Computed values

Within r²SCAN, α-NbPt3 is found to have a bulk modulus B0 of 271 GPa.
Within r2SCAN+U, La2Mo2O7 (Pnnm) is found to have a bulk modulus B0 of 137 GPa.
Within r2SCAN+U, Fe2CrVO6 (R3) is found to have a bulk modulus B0 of 220 GPa.
ZrTiAg (P4/nmm) was studied in GGA-PBEsol, where its bulk modulus B0 equals 115 GPa.
AgBi2S4 (Fd-3m) was studied in r2SCAN+rVV10, where its bulk modulus B0 equals 64 GPa.
Ba3Pt7In2 (R-3m) was studied in r²SCAN, where its bulk modulus B0 equals 104 GPa.
Cs4BiPO5 (Cm) was studied in GGA-PBEsol, where its bulk modulus B0 equals 19 GPa.
Fe6IrGe (P4/mmm) was studied in r²SCAN, where its bulk modulus B0 equals 165 GPa.
CaLaMg2Sn2 (P-3m1) was studied in r²SCAN, where its bulk modulus B0 equals 49 GPa.
AgCu2SbTe4 (I-42m) was studied in r2SCAN+rVV10, where its bulk modulus B0 equals 53 GPa.
ordered TiGe0.5Si0.5 (P21/m) was studied in r²SCAN, where its bulk modulus B0 equals 145 GPa.
Within r²SCAN, CoNiB (Fmmm) is found to have a bulk modulus B0 of 264 GPa.
Within r²SCAN, Zr3PdPt2ZnAl2 (Amm2) is found to have a bulk modulus B0 of 157 GPa.
Ga2InSb2 (P-3m1) was studied in HSE, where its bulk modulus B0 equals 38 GPa.
Zr4InC2Se (P-6m2) was studied in r²SCAN, where its bulk modulus B0 equals 140 GPa.
NaNbO2 (P63/mmc) was studied in r²SCAN, where its bulk modulus B0 equals 163 GPa.